formula; symmetry; functional; result
Ca2CuO3 (dicalcium cuprate); #71; SevenNet-l3i5 (machine-learned potential); unit cell volume (Z = 2) 153.7 Å³
CrCa7Sr8O16; #2; r2SCAN0; "unit cell volume 484.2 Å³; number of atoms in the cell 32"
SnMg3SrN4; #8; rMS-RPBEl; "unit cell volume (18 atoms) 262.7 Å³; volume per atom 14.59 Å³"
Al4Ag; #139; DFT-r2SCAN; "unit cell volume (10 atoms) 161.6 Å³; volume per atom 16.16 Å³"
Ag2Ba; #191; HSEsol; "unit cell volume 87.28 Å³; number of atoms in the cell 3"
NbY; #166; PET-OMat-S (machine-learned potential); unit cell volume (hexagonal axes, 6 atoms) 140.2 Å³
NbAs; I41md; DFT-PBE; "unit cell volume 142.5 Å³; number of formula units Z 4"
BiTi3; #63; DFT-r2SCAN; "unit cell volume 301.0 Å³; number of formula units Z 4"
Ba3PSb; #59; DFT-PBEsol; unit cell volume (10 atoms) 382.4 Å³
half-Heusler BiNiY; #216; r2SCAN+rVV10; unit cell volume (Z = 4) 264.7 Å³
Mg2Y; #227; DFT-r2SCAN; "unit cell volume (Z = 8) 625.0 Å³; volume per atom 26.04 Å³"
YRuRhSn; F-43m; DFT-r2SCAN; unit cell volume (16 atoms) 284.3 Å³